Formula & Space group & System & Functional & Remark & ΔE_sub [eV] \\
\hline
Cu2InAlS3Se & P1 & Hg substituting for Cu (site 1 of 2), 1 in 8 & DFT-HSE06 & doubtful: it includes the strain energy of another functional's geometry & 2.1 \\
α-dibismuth tritelluride & - & I_Te (3-fold site), substituted fraction x = 1/21 & r2SCAN+D3(BJ) & doubtful & 0.0 \\
tetragonal K2TiSnO6 & No. 99 & As_Sn, substituted fraction x = 1/4 & DFT-PBEsol & doubtful & -1.8 \\
orthorhombic La2Pd3ZnGe4 & No. 21 & Cu_Ge (site 2 of 3), substituted fraction x = 1/12 & DFT-r2SCAN & - & 0.8 \\